First-principles data

AlAs2Ga2N (#119) / PET-MAD-S 1.6 (machine-learned potential) / second-order elastic constant C44: 62.98 GPa / Poisson's ratio (Voigt–Reuss–Hill average): 0.261 / empirical-model Hv: 7.825 GPa / vL (polycrystal): 5.690 km/s / polycrystalline shear wave velocity: 3.234 km/s / Debye temperature from elastic constants: 405.1 K
BrF8N (#8) / r2SCAN+D4 / computed band-gap energy: 4.25 eV
AgAs2NaS4 (#1) / r2SCAN / ρ_calc: 3.80 g/cm³ / ΔE vs. competing phases: 30 meV per atom / E_coh per atom: 3.10 eV/atom
GaIrLi2 (#216) / r2SCAN / formation enthalpy: -0.45 eV/atom